Computed values

- nickel zinc phosphide Ni20Zn3P6 in Fm-3m: r2SCAN meta-GGA imaginary part of the interband dielectric function at 0.5 eV 89, imaginary part of the interband dielectric function at 0.75 eV 56, imaginary part of the interband dielectric function at 1 eV 45, imaginary part of the interband dielectric function at 1.25 eV 32, imaginary part of the interband dielectric function at 1.5 eV 29, imaginary part of the interband dielectric function at 2 eV 15
- yttrium zinc neptunium oxide YZnNpO6 in P-31c: r2SCAN meta-GGA hull distance 68 meV per atom, cohesive energy 5.73 eV/atom, mass density 6.75 g/cm3, heat of formation with spin-orbit effects included -2.780 eV/atom
- MgSnO3 in R3c, interstitial H: r2SCAN with HSE06 band edges charge-state transition level (0/+) referenced to the VBM 4.10 eV, charge-state transition level (0/+) under the CBM 0.04 eV
- NiSi2P3 in Imm2: r2SCAN meta-GGA (remark: metallic, and in good metals electrons carry most of the heat) Wiedemann–Franz electronic thermal conductivity at 300 K 21 W m⁻¹ K⁻¹, K/G 1.86, longitudinal acoustic velocity 7.69 km s⁻¹, transverse acoustic velocity 4.31 km s⁻¹, average sound velocity 4.79 km s⁻¹, ΘD 554 K, minimal lattice thermal conductivity (k_min) 1.4 W m⁻¹ K⁻¹